[HSE06] zircon-type hafnium silicate, Va_{O}–Va_{Hf} pair (remark: the host may rearrange around v_Hf–v_O(+2)): pair binding energy (Va_{Hf}⁰ + Va_{O}⁺² → (Va_{Hf}–Va_{O})⁺², > 0 is attractive) = 1.82 eV
[PBE0] ordered Hf₀.₅Zr₀.₅O₂ (space group No. 7), Al_{Zr}–Al_{Hf} pair, ordered arrangement of the alloy atoms: pair binding energy (Al_{Hf}⁻¹ + Al_{Zr}⁻¹ → (Al_{Hf}–Al_{Zr})⁻², > 0 is attractive) = 0.19 eV